Computed values

Task: estimate the DFT (r2SCAN) result for Ga4Mn8Y (space group I-4m2) (remark: the magnetic order is undecided).
Answer: magnetic moment 0.00 μB per formula unit

Q: What does vdW-DF2 give for MnBr2 (space group P-3m1) (remark: not the ground state)?
A: The net magnetic moment is 5.00 μB/formula unit.

Task: estimate the DFT (r2SCAN) result for MgS4SnTl2 (space group I-42m).
Answer: magnetic moment per formula unit 0.00 μB

Task: estimate the hybrid DFT (HSE06) result for W5Co (space group Cmmm) (remark: another spin order may be lower).
Answer: total spin moment per formula unit 2.50 μB

Q: What does DFT (r2SCAN) give for FeIrTe4 (space group P2_1/c)?
A: The magnetic moment is 2.85 μB per formula unit.

Q: What does DFT (r2SCAN) give for Cd2Sb2Sr (space group P-3m1)?
A: The magnetic moment is 0.00 μB/formula unit.

Q: What does DFT (r2SCAN) give for Al4Ge3 (space group Fd-3m)?
A: The total magnetic moment is 0.00 μB/formula unit.

Task: estimate the r2SCAN+rVV10 result for Rb2BaSnPo4 (space group I-42m).
Answer: net moment 0.00 μB/formula unit

Q: What does revPBE give for schreibersite (Fe3P)?
A: The magnetic moment per formula unit is 5.91 μB.

Q: What does DFT (r2SCAN) give for AlCo2Zr2 (space group Immm)?
A: The magnetic moment is 0.00 μB/formula unit.

Q: What does PBEsol+SOC give for AgEuFSe (space group P4/nmm)?
A: The net moment per formula unit is 6.90 μB.

Task: estimate the HSE06+D3 result for AgCdInS3 (space group Cm).
Answer: magnetic moment 0.00 μB/formula unit

Q: What does DFT (r2SCAN) give for LiC2O2 (space group C2/m)?
A: The total magnetic moment per formula unit is 0.00 μB.

Task: estimate the DFT (r2SCAN) result for TcPt8 (space group I4/mmm).
Answer: total spin moment 2.83 μB per formula unit

Task: estimate the HSE06+D3 result for InSe (space group P-6m2).
Answer: total magnetic moment 0.00 μB per formula unit

Q: What does DFT (r2SCAN) give for BiLi3Nd2O12Te2 (space group I4_1/acd) (remark: 4f moments left out)?
A: The magnetic moment is 0.00 μB per formula unit.